Calculated properties

When willemite-II Si3N4 is calculated with DFT-PBE (remark: doubtful: it includes the strain energy of another functional's geometry), the energy relative to the P63/m structure is 99.22 meV/atom.